formula & space group & theory & remark & result \\
\hline
CrPtAl & P6$_3$/mmc & DFT-r2SCAN & not the ground state & unit cell volume 88.93 Å³; number of atoms in the cell 6 \\
Y$_2$Ir$_3$Cu & R-3m & DFT-r2SCAN & - & unit cell volume (hexagonal axes, 18 atoms) 312.5 Å³ \\